Calculated properties

| Compound | Symmetry | Method | Hole mobility μh along the most favorable axis, calculated with full matrix elements [cm² V⁻¹ s⁻¹] | Hole density-of-states effective mass (HSE06 bands) [mₑ] | Mobility of holes in the c direction for tetragonal, trigonal or hexagonal symmetry [cm² V⁻¹ s⁻¹] | p-type Seebeck coefficient magnitude predicted by that model for 10¹⁸ carriers/cm³ [μV K⁻¹] | Electron mobility μn parallel to c (tetragonal, trigonal or hexagonal symmetry) [cm² V⁻¹ s⁻¹] | Hole mobility weighted by the density-of-states effective mass to the power 3/2 [cm² V⁻¹ s⁻¹] |
|---|---|---|---|---|---|---|---|---|
| NaSe2Sm | R-3m, no. 166 | PBEsol, with HSE06's band energies | 16 | 2.12 | 16 | 590 | 42 | 46 |